{"compound": "WC-type molybdenum mononitride", "space_group": "P6̄m2", "method": "DFT (LDA)", "unit cell volume (Z = 1) [Å³]": 19.55, "volume per atom [Å³]": 9.774}
{"compound": "Co₄LuYGe₄", "space_group": "Cmmm", "method": "HISS", "unit cell volume [Å³]": 300.2, "number of formula units Z": 2}
{"compound": "Al₆Pd₄RuCo", "space_group": "I4/mmm", "method": "DFT-HSE06", "remark": "doubtful: the cells may be in different spin or electronic states, so their differences needn't come from the stated change", "unit cell volume [Å³]": 325.1, "number of formula units Z": 2}
{"compound": "GaZnAuSc", "space_group": "F4̄3m", "method": "DFT-r2SCAN", "unit cell volume (Z = 4) [Å³]": 272.0}
{"compound": "ordered Ti₅Zn₄In₀.₅Ga₀.₅", "space_group": "I4/mmm", "method": "r2SCAN+SOC", "unit cell volume (40 atoms) [Å³]": 622.9, "volume per atom [Å³]": 15.57}
{"compound": "Pa2Rh2In", "space_group": "P4/mbm", "method": "DFT-r2SCAN", "unit cell volume [Å³]": 210.5, "number of atoms in the cell": 10}
{"compound": "Hf3P4", "space_group": "I-43d", "method": "DFT-PBEsol", "unit cell volume [Å³]": 466.5, "number of formula units Z": 4}
{"compound": "AgCaSb", "space_group": "P6̄m2", "method": "DFT-PBEsol", "unit cell volume [Å³]": 224.7, "number of formula units Z": 3}
{"compound": "AlRh₂Hf", "space_group": "Fm3̄m", "method": "DFT-HSE06", "unit cell volume [Å³]": 244.4, "number of formula units Z": 4, "volume per atom [Å³]": 15.27}
{"compound": "YIG (Y₃Fe₅O₁₂)", "space_group": "Ia3̄d", "method": "PBE+D3", "unit cell volume [Å³]": 1880, "number of atoms in the cell": 160}
{"compound": "GeSb₃Te₆", "space_group": "P2₁/m", "method": "r2SCAN+rVV10", "unit cell volume [Å³]": 655.4, "number of atoms in the cell": 20}
{"compound": "TiZrSe₄", "space_group": "I4̄m2", "method": "DFT-PBEsol", "unit cell volume [Å³]": 282.4, "number of formula units Z": 2}
{"compound": "ordered Mg₀.₅Zn₀.₅KH₂F", "space_group": "I4/mmm", "method": "DFT-r2SCAN", "unit cell volume (20 atoms) [Å³]": 249.5}
{"compound": "RhGa3", "space_group": "P42/mnm", "method": "HSEsol", "unit cell volume [Å³]": 268.8, "number of formula units Z": 4, "volume per atom [Å³]": 16.80}
{"compound": "Au₄Co₄TiHf₇", "space_group": "Cm", "method": "SevenNet-0 (machine-learned potential)", "unit cell volume [Å³]": 575.0, "number of formula units Z": 2}
{"compound": "Hf2TiPt3Zn3", "space_group": "Pnma", "method": "DFT-r2SCAN", "unit cell volume [Å³]": 601.6, "number of formula units Z": 4}
{"compound": "HfSiC₂", "space_group": "Pmm2", "method": "DFT-r2SCAN", "unit cell volume [Å³]": 49.65, "number of atoms in the cell": 4}
{"compound": "ScCuS₂", "space_group": "P3m1", "method": "r2SCAN+D3", "unit cell volume [Å³]": 71.12, "number of formula units Z": 1, "volume per atom [Å³]": 17.78}
{"compound": "Ba7PbCl16", "space_group": "Fm-3m", "method": "r2SCAN+rVV10", "unit cell volume (Z = 4) [Å³]": 3046}
{"compound": "tin(IV) sulfide (SnS₂)", "space_group": "R3̄m", "method": "r2SCAN+rVV10", "unit cell volume (hexagonal axes) [Å³]": 416.4, "number of atoms in the cell": 18}
{"compound": "Al₂CuNi", "space_group": "P4/mmm", "method": "MACE-MPA-0 (machine-learned potential)", "unit cell volume (Z = 1) [Å³]": 49.95}
{"compound": "NbSc₃O", "space_group": "Pm3̄m", "method": "r2SCAN+rVV10", "unit cell volume (5 atoms) [Å³]": 85.92}
{"compound": "AuCuBa₂O₄", "space_group": "P4/mmm", "method": "DFT-PBEsol", "unit cell volume [Å³]": 131.8, "number of formula units Z": 1, "volume per atom [Å³]": 16.47}
{"compound": "Pt₅SbSi", "space_group": "P4/mmm", "method": "DFT-HSE06", "unit cell volume [Å³]": 111.7, "number of atoms in the cell": 7, "volume per atom [Å³]": 15.96}
{"compound": "AlPd", "space_group": "P2₁3", "method": "DFT-PBEsol", "unit cell volume (Z = 4) [Å³]": 114.2}
{"compound": "In₄Ni", "space_group": "Ccce", "method": "DFT-PBEsol", "unit cell volume [Å³]": 438.6, "number of atoms in the cell": 20}
{"compound": "Nb₃Se", "space_group": "Pm3̄n", "method": "DFT-r2SCAN", "unit cell volume [Å³]": 135.9, "number of atoms in the cell": 8}
{"compound": "CoFeMn₂Y₂Ge₄", "space_group": "C222", "method": "HISS", "unit cell volume (Z = 2) [Å³]": 359.4, "volume per atom [Å³]": 17.97}
{"compound": "ordered Nb₀.₂₅Ta₀.₇₅", "space_group": "P4/mmm", "method": "DFT (LDA)", "unit cell volume (4 atoms) [Å³]": 68.66, "volume per atom [Å³]": 17.16}
{"compound": "ordered Ge₀.₂₅Si₀.₇₅O₂", "space_group": "Cmmm", "method": "rigid-ion Morse (force field)", "unit cell volume [Å³]": 206.7, "number of atoms in the cell": 24}
{"compound": "scandium aluminate (ScAlO₃)", "space_group": "R3m", "method": "HSEsol", "unit cell volume (hexagonal axes, Z = 3) [Å³]": 152.2, "volume per atom [Å³]": 10.15}
{"compound": "rutile germania", "space_group": "P4₂/mnm", "method": "DFT-PBE", "unit cell volume (Z = 2) [Å³]": 58.53}